* Zr-Ti-Zn compound Zr3TiZn8 [R3m, rhombohedral]: r2SCAN meta-GGA elastic constant (C11) 212 GPa, elastic constant (C12) 67.4 GPa, elastic constant (C13) 64.2 GPa, elastic constant (C33) 214 GPa, elastic constant (C44) 71.0 GPa, elastic constant (C14) -2.8 GPa
* PbSe(100) [Fm-3m]/CaO(100) [Fm-3m] heterojunction: r²SCAN+rVV10 with HSE06 band edges valence offset (film less substrate) 1.52 eV, conduction offset (film less substrate) -3.48 eV
* Ba3SrZn2W2O12 [R3m], holes: r²SCAN+SOC Seebeck coefficient at 600 K (doping 1e+18 per cm³) 788 μV/K, Seebeck coefficient at 600 K (doping 1e+19 per cm³) 590 μV/K, Seebeck coefficient at 600 K (doping 1e+20 per cm³) 392 μV/K, Seebeck coefficient at 600 K (doping 1e+21 per cm³) 198 μV/K
* V-Rh-Pd compound V2RhPd [P4/mmm, tetragonal]: r2SCAN meta-GGA unscreened plasma energy of free electrons 5.48 eV, least unscreened plasma energy over polarisations 4.92 eV, lowest plasmon 8.91 eV, plasmonic quality −ε1/ε2 at 633 nm 0.14, sunlight absorbed by an opaque piece 35 %, daylight through a 10 nm film 12 %
* zinc yttrium fluoride (ZnY2F8) [C2/m, monoclinic]: HSE06 hybrid DFT lowest optical phonon at the zone centre (negative if imaginary) 100.4 cm⁻¹
* Hf3SnO8 [Immm]: r²SCAN+rVV10 shear modulus 104 GPa, Young's modulus 271 GPa
* C20H14ClNO3 [P-1]: r²SCAN+rVV10 shifted to the HSE06 gap refractive index at long wavelengths 1.88, electronic permittivity 3.55, refractive index at 589 nm 1.98, birefringence at long wavelengths 0.449, birefringence at 589 nm 0.562, Abbe number 11
* Sn12Ge11TeO48 [P2/m, monoclinic]: B3LYP volume 11.1 Å³ per atom